## AuV₇ in I4/mmm
DFT-r2SCAN results
450 nm reflectance: 55 %
550 nm reflectance: 56 %
633 nm reflectance: 62 %
650 nm reflectance: 62 %

## Sc2ZnSi2 in P4/mbm
DFT-r2SCAN results
450 nm reflectance: 51 %
550 nm reflectance: 46 %
633 nm reflectance: 47 %
650 nm reflectance: 47 %

## Cu₂Zn₁₀Zr in Fmmm
DFT-r2SCAN results
450 nm reflectance: 53 %
550 nm reflectance: 52 %
633 nm reflectance: 56 %
650 nm reflectance: 58 %

## BaNiPtIn2 in P4/nmm
DFT-r2SCAN results
450 nm reflectance: 46 %
550 nm reflectance: 60 %
633 nm reflectance: 64 %
650 nm reflectance: 64 %

## Au₃La₂Pd in Pmm2
DFT-r2SCAN results
450 nm reflectance: 44 %
550 nm reflectance: 36 %
633 nm reflectance: 48 %
650 nm reflectance: 52 %

## silver indium sulfide in Pmn2₁
r2SCAN+rVV10 results
450 nm reflectance: 21 %
550 nm reflectance: 23 %
633 nm reflectance: 24 %
650 nm reflectance: 24 %

## Ba₂Cu₃PtSb₄ in P-4m2
DFT-r2SCAN results
450 nm reflectance: 46 %
550 nm reflectance: 40 %
633 nm reflectance: 37 %
650 nm reflectance: 37 %

## La₂RhSi in P2₁/m
DFT-r2SCAN results
450 nm reflectance: 47 %
550 nm reflectance: 47 %
633 nm reflectance: 47 %
650 nm reflectance: 48 %

## AuCa₂P₃Zn₂ in P6₃/mmc
DFT-r2SCAN results
450 nm reflectance: 42 %
550 nm reflectance: 40 %
633 nm reflectance: 35 %
650 nm reflectance: 34 %

## FeMgPd₂ in P4/mmm
DFT-r2SCAN results
450 nm reflectance: 53 %
550 nm reflectance: 64 %
633 nm reflectance: 67 %
650 nm reflectance: 66 %

## CaSrZn₄ in Imm2
DFT-r2SCAN results
450 nm reflectance: 63 %
550 nm reflectance: 65 %
633 nm reflectance: 64 %
650 nm reflectance: 62 %

## EuFe2As2 in I4/mmm
DFT-r2SCAN results
450 nm reflectance: 43 %
550 nm reflectance: 45 %
633 nm reflectance: 48 %
650 nm reflectance: 47 %